WSe₂ monolayer/VTe₂ by r2SCAN+rVV10 -> unrelaxed work of separation 0.284 J/m², spacing 3.676 Å, work function of the contact 4.835 eV, change of vacuum level on adding the sheet -0.031 eV
InSe monolayer/TiTe₂ by r2SCAN+rVV10 -> unrelaxed work of separation 0.228 J/m², spacing 3.58 Å, work function of the contact 5.019 eV, change of vacuum level on adding the sheet -0.046 eV
PtSe₂ monolayer/Ir(100) by r2SCAN+rVV10 -> unrelaxed work of separation 1.87 J/m², spacing 2.25 Å, work function of the contact 5.76 eV, change of vacuum level on adding the sheet -0.697 eV
PdS₂ monolayer/TaSe₂ by r2SCAN+rVV10 -> unrelaxed work of separation 0.286 J/m², spacing 3.169 Å, work function of the contact 5.602 eV, change of vacuum level on adding the sheet -0.159 eV